First-principles data

DFT-HSE06 gives the point defect V_Al in non-crystalline Al2O3 (remark: this method missed its lab check; a learned potential made the glass) a standard deviation of the vertical -2 → -3 trap level above the valence band edge, taken over sites of 0.54 eV and a standard deviation of the vertical -3 → -2 trap level above the valence band edge, taken over sites of 0.34 eV.
DFT-HSE06 predicts that the point defect Cl_i in non-crystalline WO3 (remark: this method missed its lab check; a learned potential made the glass; only 3 of 6 sites gave a value) has a standard deviation of the vertical -1 → 0 trap level above the valence band edge, taken over sites of 0.08 eV.
DFT-HSE06 gives Y on Al's site in amorphous MgAl2O4 (remark: this method missed its lab check; a learned potential made the glass; only 2 of 6 sites gave a value) a standard deviation of the vertical +1 → 0 trap level above the valence band edge, taken over sites of 0.11 eV and a standard deviation of the vertical -1 → 0 trap level above the valence band edge, taken over sites of 0.02 eV.
DFT-HSE06 predicts that the point defect P_O in non-crystalline Ga2O3 (remark: this method missed its lab check; a learned potential made the glass) has a standard deviation of the vertical 0 → +1 trap level above the valence band edge, taken over sites of 0.52 eV and a standard deviation of the vertical -1 → 0 trap level above the valence band edge, taken over sites of 0.11 eV.
DFT-HSE06 gives the point defect Li_i in non-crystalline Al3NO3 (remark: this method missed its lab check in oxides; a learned potential made the glass; only 2 of 6 sites gave a value) a standard deviation of the vertical 0 → +1 trap level above the valence band edge, taken over sites of 0.05 eV.
DFT-HSE06 predicts that the point defect Cr_Si in non-crystalline SiO2 (remark: this method missed its lab check; a learned potential made the glass; HSE06 spreads holes too much in silica) has a standard deviation of the vertical +2 → +1 trap level above the valence band edge, taken over sites of 0.15 eV, a standard deviation of the vertical +1 → 0 trap level above the valence band edge, taken over sites of 0.09 eV, a standard deviation of the vertical 0 → +1 trap level above the valence band edge, taken over sites of 0.08 eV, a standard deviation of the vertical 0 → -1 trap level above the valence band edge, taken over sites of 0.20 eV, a standard deviation of the vertical -1 → 0 trap level above the valence band edge, taken over sites of 0.16 eV and a standard deviation of the vertical -2 → -1 trap level above the valence band edge, taken over sites of 0.43 eV.
DFT-HSE06 predicts that the point defect Lu_La in non-crystalline La2O3 (remark: this method missed its lab check; a learned potential made the glass) has a standard deviation of the vertical +1 → 0 trap level above the valence band edge, taken over sites of 0.63 eV.
DFT-HSE06 predicts that the point defect P_Hf in non-crystalline HfSiO4 (remark: this method missed its lab check; a learned potential made the glass) has a standard deviation of the vertical 0 → -1 trap level above the valence band edge, taken over sites of 0.70 eV and a standard deviation of the vertical -1 → 0 trap level above the valence band edge, taken over sites of 0.29 eV.